| Compound | Symmetry | Theory | Remark | Result |
|---|---|---|---|---|
| Sr2Au2Bi | P4/mbm | r²SCAN+SOC | - | conventional cell volume (10 atoms) 286.6 Å³; volume per atom 28.66 Å³ |
| Rb2NiF6 | Fm-3m, #225 | PBEsol | - | cell volume 582.5 Å³; number of formula units Z 4 |
| HgAl2O(BO3)2 | R32, #155 | r2SCAN | - | unit-cell volume (hexagonal axes, Z = 3) 471.6 Å³ |
| Rh2ZnIn | P4/mmm, #123 | HSE12s | - | cell volume (4 atoms) 58.97 Å³ |
| CdZnSSe | P3m1 | rSCAN | - | volume of the unit cell (4 atoms) 96.21 Å³ |
| KNaHgTe2 | I-4m2, #119 | MS2 | - | unit cell volume (10 atoms) 330.4 Å³ |
| PdHf15O32 | C2, #5 | r2SCAN | - | cell volume V 1166 Å³; number of atoms in the cell 96 |
| Fe2(SeO3)3 | P63/m, #176 | r²SCAN+D4 | - | cell volume V 390.0 Å³; number of formula units Z 2; volume per atom 13.93 Å³ |
| rhombohedral perovskite LaCuO3 | - | r2SCAN | - | unit-cell volume (hexagonal axes, 30 atoms) 344.2 Å³ |
| SrMg5Bi4 | P-3m1, #164 | r2SCAN | - | cell volume 298.9 Å³; number of atoms in the cell 10 |
| MoCo | P4/mmm | PBEsol | - | conventional cell volume 24.98 Å³; number of atoms in the cell 2 |
| B2O2S | I41/amd | r²SCAN+rVV10 | - | unit-cell volume (40 atoms) 774.8 Å³ |
| ordered Ir2Mg0.5Zn0.5Ti | I4/mmm, #139 | PET-MAD-S 1.6 (machine-learned potential) | - | volume of the conventional unit cell 229.5 Å³; number of atoms in the cell 16 |
| Y6ZnGe2S14 | P3 | r2SCAN | - | cell volume 486.7 Å³; number of formula units Z 1 |
| Pt4Cd3In | I4/mmm | r²SCAN+rVV10 | - | cell volume 270.1 Å³; number of formula units Z 2 |
| BaSrLaFeO6 | F-43m | PBEsol | not the ground state | unit cell volume 567.5 Å³; number of formula units Z 4; volume per atom 14.19 Å³ |